Computed values

crystal; space group; system; method; remark; result
Se₃SnTe₃Zr₂; No. 156; cell parameters taken from Zr₂TiSe₃Te₃; r2SCAN+SOC; -; density of states N(E) averaged over approximately EF ± 0.2 eV 0.353 states/eV per atom
NiSi₂ (111) contact to single-layer MoSSe (S side down); -; -; r2SCAN+rVV10; -; "unrelaxed work of adhesion 0.387 J m⁻²; interfacial spacing 3.009 Å; WF of the contact 4.561 eV; vacuum level shift on adding the 2D layer -0.539 eV"
Ba₅P₂Pb; No. 140; -; r2SCAN+rVV10; -; "distance to the convex hull 0.0 meV/atom; atomization energy per atom 3.74 eV/atom; crystallographic density Dx 5.19 g/cc; ΔHf (incl. SOC) -1.080 eV/atom"
CsCl2; I4/mmm; -1.5% uniaxial strain along [100]; MACE-MPA-0 (machine-learned potential); -; average volume per atom 42.1 Å^3/atom
BiHSrZn; No. 156; neutral strontium monovacancy, 36-atom supercell, referenced to the pure elements; r²SCAN; doubtful; E_form 4.24 eV
FeNiRuGe; F-43m; -; r2SCAN with spin–orbit coupling; -; "iron orbital moment m_orb for S ∥ a 0.046 μB; nickel orbital moment m_orb for S ∥ a 0.020 μB"
Tl4ThTe4; C2/m; -; r2SCAN+rVV10; -; "mean Tl Bader volume 34.0 Å^3; mean Th Bader volume 24.3 Å^3; mean Te Bader volume 41.6 Å^3"
ordered HfGa₀.₇₅Al₀.₂₅; No. 25; -; r²SCAN; -; ΔEf -0.55 eV/atom
λ-praseodymium borate; -; silicon-on-boron substitution; HSE06; "further charges may be stable; 4f levels left out"; "trap level Et − Ev (+1/-1) 3.76 eV; trap depth Ec − Et (+1/-1) 2.59 eV"
NaAg2RhCl8; P-1; -; r2SCAN+rVV10; -; total magnetic moment per atom 0.00 Bohr magnetons per atom
S₃Se₂TeZn₆; No. 1; -; PBEsol; -; average volume per atom 21.6 Å^3/atom
BaNbRbS₄; No. 11; -; r2SCAN+rVV10 shifted to the HSE06 gap; -; "refractive index at 589 nm approximately along c* 2.26; b-axis refractive index at 589 nm 2.33; real part of the refractive index at 589 nm with the electric field 3° off the a axis 2.36"
KCuZrSe3; Cmcm; electrons; HSE06 with spin–orbit coupling; -; "highest power factor normalised by the relaxation time at room temperature 22 ×10¹⁰ W/(m K² s); highest power factor normalised by the relaxation time at 600 K 42 ×10¹⁰ W/(m K² s); highest power factor normalised by the relaxation time at 900 K 54 ×10¹⁰ W/(m K² s)"
Al₃BaFe; No. 221; -; r²SCAN; -; "real part ε1 of the complex permittivity for 633 nm light 18; ε2 at 633 nm 16"
CoAs2O4; P42/m; -; r2SCAN+U; -; "distance to the convex hull 0.0 meV/atom; crystallographic density Dx 4.56 g/cc"
Zr2CrB6; P6/mmm; -; r²SCAN; metallic, and in good metals electrons carry most of the heat; "ratio of bulk modulus to shear modulus 1.07; P-wave velocity VP 9.49 km s⁻¹; transverse acoustic velocity 6.13 km s⁻¹; vm 6.72 km s⁻¹; Debye temperature (ΘD) 942 K; minimum lattice thermal conductivity κ_min 2.7 W/m·K"